Formula & Space group & Functional & Volume of the unit cell (Z = 1) [Å³] & Volume per atom [Å³] \\
\hline
AuAg & P-6m2, no. 187 & DFT-PBE & 35.78 & 17.89 \\